Formula  Space group  Functional  Unit-cell volume [Å³]  Number of formula units Z
TaNb₃Au₈  Immm  PBEsol  403.5  2